Simulation summary

compound  symmetry  theory  remark  result
Ba2Cr2Cu2S5Te  Pm, monoclinic  r2SCAN  -  conventional cell volume 266.0 Å³; number of formula units Z 1
TaV  Pm-3m, cubic  r2SCAN  -  unit cell volume 31.74 Å³; number of formula units Z 1
GaSF  Amm2  r²SCAN+D3(BJ)  doubtful: two programs disagree under rev-vdW-DF2  unit cell volume 110.9 Å³; number of atoms in the cell 6
GdO9Ta3  P21/m, monoclinic  r2SCAN  -  unit cell volume (Z = 2) 326.8 Å³
BCr2  Fddd, orthorhombic  HSE06  -  unit-cell volume (Z = 16) 434.4 Å³; volume per atom 9.051 Å³
U  Cmcm  r2SCAN  -  unit-cell volume (4 atoms) 78.40 Å³
Co5Ga4Ge  C2/m  r2SCAN  -  unit cell volume 234.0 Å³; number of formula units Z 2
A-type Y2O3  P-3m1  r2SCAN  -  volume of the conventional unit cell 67.65 Å³; number of formula units Z 1